Al(111)/Tb(10-10) stack by r2SCAN+rVV10 => work of separation 2.48 J/m², shortest distance across 2.80 Å, contact potential 0.727 eV
Hf(0001)/Sb2S3(100) stack by r2SCAN+rVV10 (remark: this method failed a lab check: work of separation) => work of separation 3.19 J/m²
1T'-MoTe2(001)/Ni3B(001) stack by r2SCAN+rVV10 => work of separation 1.43 J/m², shortest distance across 2.41 Å, contact potential -0.42 eV
WSe2(0001)/MgB7(011) stack by r2SCAN+rVV10 => work of separation 0.611 J/m², shortest distance across 2.27 Å, interface dipole -0.641 eV